Within MACE-MPA-0 (machine-learned potential), Cd2 Pt6 Rh3 Zn1 in No. 12 is found to have a unit cell volume of 372.4 Å³ and a number of formula units Z of 2.